Simulation summary

SnGe7Se8 (space group #8) / rVV10 / cell volume V: 816.8 Å³ / number of formula units Z: 2
Ti3Cu2 (space group #139) / EAM (force field) / cell volume V: 154.4 Å³ / number of formula units Z: 2
CsEr2Cu3Se5 (space group Cmcm) / HSEsol / cell volume V: 999.2 Å³ / number of formula units Z: 4 / volume per atom: 22.71 Å³
Ac2NiMnO6 (space group I4/mmm) / r2SCAN+U / cell volume V (40 atoms): 484.8 Å³ / volume per atom: 12.12 Å³
elpasolite Cs2KAlF6 (space group Fm-3m) / r²SCAN / cell volume V (40 atoms): 697.2 Å³
MgAgZnSn (space group F-43m) / SevenNet-l3i5 (machine-learned potential) / cell volume V (16 atoms): 325.0 Å³ / volume per atom: 20.31 Å³
BOF (space group #29) / r2SCAN+D4 / cell volume V: 110.6 Å³ / number of formula units Z: 4
MgMn2Pd3 (space group Pmmm) / r²SCAN / cell volume V: 90.48 Å³ / number of formula units Z: 1
La4PTe2S (space group #10) / r2SCAN+rVV10 / cell volume V (Z = 1): 239.3 Å³
RuCoPbO6 (space group #163) / MACE-MPA-0 (machine-learned potential) / cell volume V: 230.9 Å³ / number of atoms in the cell: 18
Ni2RhAl5 (space group Imm2) / SevenNet-l3i5 (machine-learned potential) / cell volume V: 214.9 Å³ / number of formula units Z: 2 / volume per atom: 13.43 Å³
Sc3InBN5 (space group #160) / SevenNet-0 (machine-learned potential) / cell volume V (hexagonal axes): 309.9 Å³ / number of atoms in the cell: 30 / volume per atom: 10.33 Å³
TiSiGe (space group #43) / r²SCAN / cell volume V (Z = 8): 357.8 Å³
YCuZn (space group #63) / r2SCAN+SOC / cell volume V (12 atoms): 221.0 Å³ / volume per atom: 18.41 Å³
Ti7Co6B8 (space group #175) / GGA-PBE / cell volume V: 211.1 Å³ / number of formula units Z: 1
Li2TiO3 (space group #71) / MACE-MPA-0 (machine-learned potential) / cell volume V: 107.0 Å³ / number of formula units Z: 2
scheelite-type NaTcO4 / r²SCAN / cell volume V: 328.3 Å³ / number of formula units Z: 4
Ca4Sn6AlZn (space group P1) / optB88-vdW / cell volume V (Z = 1): 325.1 Å³
Rh4In3Ga (space group Im-3m) / r2SCAN+rVV10 / cell volume V: 249.6 Å³ / number of formula units Z: 2 / volume per atom: 15.60 Å³
Au2Sn (space group #129) / MACE-MPA-0 (machine-learned potential) / cell volume V (6 atoms): 127.5 Å³
Si3N2O3 (space group #63) / HSE (remark: doubtful: it relaxed to a cell whose proportions differ from the given one's by over 8%) / cell volume V (32 atoms): 288.4 Å³
Ta2NbSi6 (space group #21) / MACE-MPA-0 (machine-learned potential) / cell volume V (Z = 2): 261.4 Å³
La2ScAlO6 (space group #123) / GGA-PBE / cell volume V: 123.3 Å³ / number of atoms in the cell: 10 / volume per atom: 12.33 Å³
As2Te3 (space group #62) / CHGNet 0.3.0+D3(BJ) (machine-learned potential) / cell volume V: 547.8 Å³ / number of formula units Z: 4